DFT results

Ba2NiUO6 [Fm-3m] by Boltzmann equation in r2SCAN+U (remark: without scattering by spins) => lattice thermal conductivity anisotropy κ_max/κ_min at 300 K (r2SCAN+U, BTE) 1.00, r2SCAN+U BTE phonon thermal conductivity κph in the direction of poorest heat conduction at 300 K 4.58 W m-1 K-1, average lattice thermal conductivity at 300 K (r2SCAN+U) 4.58 W m-1 K-1
NiTiO3 [R3c] by Boltzmann equation in r2SCAN+U (remark: without scattering by spins) => lattice thermal conductivity anisotropy κ_max/κ_min at 300 K (r2SCAN+U, BTE) 1.01, r2SCAN+U BTE phonon thermal conductivity κph in the direction of poorest heat conduction at 300 K 13.29 W m-1 K-1, average lattice thermal conductivity at 300 K (r2SCAN+U) 13.32 W m-1 K-1
MnZr2O6 [C2/m] by Boltzmann equation in r2SCAN+U (remark: without scattering by spins) => lattice thermal conductivity anisotropy κ_max/κ_min at 300 K (r2SCAN+U, BTE) 1.45, r2SCAN+U BTE phonon thermal conductivity κph in the direction of poorest heat conduction at 300 K 11.57 W m-1 K-1, average lattice thermal conductivity at 300 K (r2SCAN+U) 14.8 W m-1 K-1